Computed values

Formula  Symmetry  Functional  Remark  Total magnetic moment per formula unit [μB]
monoclinic KFe2AuTe4  P2  r2SCAN+rVV10  -  0.00
orthorhombic PdNi2  Immm  WC  -  1.78
orthorhombic Co2Ge  Pnma  GGA-PBEsol  -  0.76
monoclinic Sr2(O2)(OH)2  C2/m  r²SCAN  -  0.00
tetragonal Hf2TaSi2  P4/mbm  r²SCAN  -  0.00
tetragonal Pd4MnNi4  I4/mmm  EV93  another spin order may be lower  7.67
monoclinic Zr2MoS6  C2/m  LDA  -  0.00
tetragonal Rh6Ir3Au  P4/mmm  r²SCAN  -  0.00
monoclinic Sr2PbNbO6  P21/c  r²SCAN  -  0.00
orthorhombic ZrCoZn4  Pmma  r²SCAN  -  0.00
rhombohedral CaLa2IrO6  R-3  HSE12  -  1.0
MgS  F-43m  r2SCAN+rVV10  -  0.00